{"formula": "Ir4Fe2Y3", "sg": "P-1", "xc": "r2SCAN", "density of states at the Fermi level with spin-orbit coupling [per eV per atom]": 0.61, "cohesive energy E_c including the spin-orbit interaction [eV/atom]": 5.93}
{"formula": "9R-MnBaO3", "xc": "r2SCAN+U", "total magnetic moment per atom [μ_B/atom]": 0.00}